DFT (r2SCAN) gives LaGaGe (P3m1) an EFG tensor eigenvalue V_zz for La of 5.84 ×10²¹ V/m², an EFG asymmetry (La) of 0.00, an absolute value of the nuclear quadrupole coupling constant of lanthanum of 29.1 MHz, a highest pure quadrupole resonance frequency of lanthanum of 6.23 MHz, an EFG tensor eigenvalue V_zz for Ga of -2.77 ×10²¹ V/m² and an EFG asymmetry (Ga) of 0.00.

DFT (r2SCAN) predicts that CaLaMg2Ni (P4/mmm) has an EFG tensor eigenvalue V_zz for Ca of 0.88 ×10²¹ V/m², an EFG asymmetry (Ca) of 0.00, an absolute value of the nuclear quadrupole coupling constant of calcium of 0.872 MHz, a highest pure quadrupole resonance frequency of calcium of 0.187 MHz, an EFG tensor eigenvalue V_zz for La of 6.10 ×10²¹ V/m² and an EFG asymmetry (La) of 0.00.

DFT (r2SCAN) predicts that La2PdPt4As3 (P-4m2) has an EFG tensor eigenvalue V_zz for La of 1.23 ×10²¹ V/m², an EFG asymmetry (La) of 0.16, an absolute value of the nuclear quadrupole coupling constant of lanthanum of 6.12 MHz and a highest pure quadrupole resonance frequency of lanthanum of 1.31 MHz.

DFT (r2SCAN) predicts that CaY2ZrAs4 (P2/m) has an EFG tensor eigenvalue V_zz for Ca of 0.29 ×10²¹ V/m², an EFG asymmetry (Ca) of 0.47, an absolute value of the nuclear quadrupole coupling constant of calcium of 0.284 MHz, a highest pure quadrupole resonance frequency of calcium of 0.060 MHz, an EFG tensor eigenvalue V_zz for Zr of -3.18 ×10²¹ V/m² and an EFG asymmetry (Zr) of 0.29.

DFT (r2SCAN) gives ZrCoBN (P4/nmm) an EFG tensor eigenvalue V_zz for Zr of -9.75 ×10²¹ V/m², an EFG asymmetry (Zr) of 0.00, an absolute value of the nuclear quadrupole coupling constant of zirconium of 41.5 MHz, a highest pure quadrupole resonance frequency of zirconium of 12.4 MHz, an EFG tensor eigenvalue V_zz for Co of 5.17 ×10²¹ V/m² and an EFG asymmetry (Co) of 0.00.

DFT (r2SCAN) gives TiGeO4 (Cmmm) an EFG tensor eigenvalue V_zz for Ti of 2.23 ×10²¹ V/m², an EFG asymmetry (Ti) of 0.44, an absolute value of the nuclear quadrupole coupling constant of titanium of 13.3 MHz, a highest pure quadrupole resonance frequency of titanium of 2.79 MHz, an EFG tensor eigenvalue V_zz for Ge of -3.84 ×10²¹ V/m² and an EFG asymmetry (Ge) of 0.60.

r2SCAN+rVV10 gives CsSrHoCl6 (P312) an EFG tensor eigenvalue V_zz for Cs of -0.44 ×10²¹ V/m², an EFG asymmetry (Cs) of 0.00, an absolute value of the nuclear quadrupole coupling constant of cesium of 0.037 MHz, a highest pure quadrupole resonance frequency of cesium of 0.008 MHz, an EFG tensor eigenvalue V_zz for Sr of 1.95 ×10²¹ V/m² and an EFG asymmetry (Sr) of 0.00.

DFT (r2SCAN) predicts that K2Na3Pb (R-3m) has an EFG tensor eigenvalue V_zz for K of 1.29 ×10²¹ V/m², an EFG asymmetry (K) of 0.00, an absolute value of the nuclear quadrupole coupling constant of potassium of 1.88 MHz, a highest pure quadrupole resonance frequency of potassium of 0.941 MHz, an EFG tensor eigenvalue V_zz for Na of -1.34 ×10²¹ V/m² and an EFG asymmetry (Na) of 0.19.

r2SCAN+rVV10 predicts that RbBeSnCl5 (C2/c) has an EFG tensor eigenvalue V_zz for Rb of -4.65 ×10²¹ V/m², an EFG asymmetry (Rb) of 0.96, an absolute value of the nuclear quadrupole coupling constant of rubidium of 15.0 MHz, a highest pure quadrupole resonance frequency of rubidium of 8.57 MHz, an EFG tensor eigenvalue V_zz for Be of -0.038 ×10²¹ V/m² and an EFG asymmetry (Be) of 0.47.

r2SCAN+rVV10 predicts that SrLa2GaN (P4/mmm) has an EFG tensor eigenvalue V_zz for N of 1.47 ×10²¹ V/m², an EFG asymmetry (N) of 0.00, an absolute value of the nuclear quadrupole coupling constant of nitrogen of 0.726 MHz and a highest pure quadrupole resonance frequency of nitrogen of 0.545 MHz.

r2SCAN+rVV10 gives Rb2Mg3I8 (C2/m) an EFG tensor eigenvalue V_zz for Rb of -3.62 ×10²¹ V/m², an EFG asymmetry (Rb) of 0.09, an absolute value of the nuclear quadrupole coupling constant of rubidium of 11.7 MHz and a highest pure quadrupole resonance frequency of rubidium of 5.84 MHz.

DFT (r2SCAN) gives La2Fe2Ga (Immm) an EFG tensor eigenvalue V_zz for Ga of 5.74 ×10²¹ V/m², an EFG asymmetry (Ga) of 0.20, an absolute value of the nuclear quadrupole coupling constant of gallium of 23.7 MHz and a highest pure quadrupole resonance frequency of gallium of 12.0 MHz.